Q: What does r2SCAN meta-GGA give for MoNb2TaTi (No. 11)?
A: The nearest neighbours (Ti–Mo) is 2.69 Å, the nearest neighbours (Nb–Mo) is 2.72 Å and the nearest neighbours (Ta–Mo) is 2.75 Å.

Task: estimate the r2SCAN meta-GGA result for BeCu6S8Sn (No. 216).
Answer: nearest neighbours (Be–S) 2.13 Å, nearest neighbours (Cu–S) 2.25 Å and nearest neighbours (Sn–S) 2.40 Å

Q: What does r²SCAN+rVV10 give for Cl2FPr (No. 194)?
A: The nearest neighbours (Pr–F) is 2.37 Å and the nearest neighbours (Pr–Cl) is 2.96 Å.

Task: estimate the r2SCAN meta-GGA result for B4TbW (No. 55).
Answer: nearest neighbours (B–B) 1.76 Å, nearest neighbours (W–B) 2.37 Å and nearest neighbours (Tb–B) 2.68 Å

Task: estimate the r2SCAN meta-GGA result for Ba4Bi3O11 (No. 38).
Answer: nearest neighbours (Bi–O) 1.99 Å and nearest neighbours (Ba–O) 2.54 Å

Task: estimate the r2SCAN meta-GGA result for F6Fr3Ir (No. 12).
Answer: nearest neighbours (Ir–F) 2.02 Å and nearest neighbours (Fr–F) 2.90 Å

Task: estimate the r2SCAN meta-GGA result for As2FePdSr (No. 119).
Answer: nearest neighbours (Fe–As) 2.47 Å, nearest neighbours (Pd–As) 2.47 Å and nearest neighbours (Sr–As) 3.35 Å

Q: What does r2SCAN meta-GGA give for Co16Ge7Ta6 (No. 225)?
A: The nearest neighbours (Co–Ge) is 2.31 Å and the nearest neighbours (Ta–Co) is 2.75 Å.

Task: estimate the r²SCAN+U result for Li2Mn5O10 (No. 2).
Answer: nearest neighbours (Mn–O) 1.81 Å and nearest neighbours (Li–O) 1.90 Å

Task: estimate the r²SCAN+U result for CaMnO6Te (No. 163).
Answer: nearest neighbours (Mn–O) 1.91 Å, nearest neighbours (Te–O) 1.93 Å and nearest neighbours (Ca–O) 2.38 Å

Task: estimate the r2SCAN meta-GGA result for NiPt (No. 141).
Answer: nearest neighbours (Ni–Pt) 2.62 Å

Q: What does r2SCAN meta-GGA give for AsIrLaO (No. 129)?
A: The nearest neighbours (La–O) is 2.38 Å and the nearest neighbours (Ir–As) is 2.46 Å.